Calculated properties

Task: estimate the RPBE harmonic vibrations result for a stack of Pt$_{3}$Sn on ruthenium on platinum (111) at 100 °C under a strain of −1.2%.
Answer: C-O stretch of atop CO 2056 cm⁻¹